Li2SrYF8 (space group I-4) | DFT-r2SCAN | per-atom electron population of the occupied Y(4d) states: 0.9 | normalized first moment of the occupied Y 4d projected density of states about E$_F$: -2.06 eV | per-atom electron population of the occupied F(2p) states: 5.6 | normalized first moment of the occupied F 2p projected density of states about E$_F$: -1.26 eV